According to r2SCAN meta-GGA, C3 N3 Sn2 Zr8 (#164) has a Zr 4d partial density of states at the Fermi level per eV per Zr atom of 0.41, a Sn 5s partial density of states at the Fermi level per eV per Sn atom of 0.027, a Sn 5p partial density of states at the Fermi level per eV per Sn atom of 0.19, a C 2p partial density of states at the Fermi level per eV per C atom of 0.077 and a N 2p partial density of states at the Fermi level per eV per N atom of 0.092.

According to r2SCAN meta-GGA, Cu2 Y3 Zn1 (#164) has a reflectivity at 450 nm of 36 %, a reflectivity at 550 nm of 42 %, a reflectivity at 633 nm of 45 % and a reflectivity at 650 nm of 46 %.